Simulation summary

formula, symmetry, method, remark, result
CuNiTiSi₂, I-4m2, SevenNet-0 (machine-learned potential), -, elastic stiffness c11 136.1 GPa; elastic stiffness c12 184.6 GPa; elastic stiffness c13 140.8 GPa; elastic stiffness c33 240.2 GPa; elastic stiffness c44 36.17 GPa
V₅Ti₄, I4/mmm, PET-OMat-S (machine-learned potential), -, elastic stiffness c11 162.3 GPa; elastic stiffness c12 107.6 GPa; elastic stiffness c13 105.2 GPa; elastic stiffness c33 177.6 GPa; elastic stiffness c44 8.16 GPa
RbClF₂, R-3m, PET-MAD-S 1.6 (machine-learned potential), -, elastic stiffness c11 27.79 GPa; elastic stiffness c12 14.58 GPa; elastic stiffness c13 13.52 GPa; elastic stiffness c33 20.38 GPa; elastic stiffness c44 -1.30 GPa
CrFe2Pd, Fm-3m, PET-OMat-S (machine-learned potential), not the ground state, elastic stiffness c11 73.32 GPa; elastic stiffness c12 189.5 GPa; elastic stiffness c44 58.68 GPa
Ru₃Mo₂, I4/mmm, PBEsol, doubtful: the cell is unstable against strain in DFT, elastic stiffness c11 236.8 GPa; elastic stiffness c12 417.6 GPa; elastic stiffness c13 215.1 GPa; elastic stiffness c33 353.4 GPa; elastic stiffness c44 103.3 GPa
Zn₂WTi₅, I4/mmm, r2SCAN, doubtful: the cell is unstable against strain in DFT, elastic stiffness c11 222.2 GPa; elastic stiffness c12 78.22 GPa; elastic stiffness c13 116.8 GPa; elastic stiffness c33 144.4 GPa; elastic stiffness c44 72.51 GPa
CoHf₂, P-3m1, PBEsol, doubtful: the cell is unstable against strain in DFT, elastic stiffness c11 85.30 GPa; elastic stiffness c12 226.2 GPa; elastic stiffness c13 116.9 GPa; elastic stiffness c33 145.9 GPa; elastic stiffness c44 22.66 GPa
InTiLa₂O₆, R-3, SevenNet-0+D3(BJ) (machine-learned potential), -, elastic stiffness c11 207.3 GPa; elastic stiffness c12 148.9 GPa; elastic stiffness c13 93.65 GPa; elastic stiffness c33 182.8 GPa; elastic stiffness c44 -22.01 GPa
SnGa₂Zn₂, P-3m1, PET-OMat-S (machine-learned potential), -, elastic stiffness c11 51.15 GPa; elastic stiffness c12 46.44 GPa; elastic stiffness c13 49.10 GPa; elastic stiffness c33 72.61 GPa; elastic stiffness c44 7.15 GPa
KTl2TaSe4, I-42m, PET-OMat-S (machine-learned potential), -, elastic stiffness c11 42.39 GPa; elastic stiffness c12 7.22 GPa; elastic stiffness c13 8.06 GPa; elastic stiffness c33 26.15 GPa; elastic stiffness c44 -0.50 GPa
Cr₂U, Fd-3m, r2SCAN, doubtful: the cell is unstable against strain in DFT, elastic stiffness c11 204.2 GPa; elastic stiffness c12 184.7 GPa; elastic stiffness c44 -29.12 GPa
ZnMnZr₂, P4/mmm, SevenNet-l3i5 (machine-learned potential), -, elastic stiffness c11 209.7 GPa; elastic stiffness c12 126.0 GPa; elastic stiffness c13 130.5 GPa; elastic stiffness c33 185.8 GPa; elastic stiffness c44 -5.71 GPa; maximum zone-centre vibrational frequency of the computational cell 214.8 cm^-1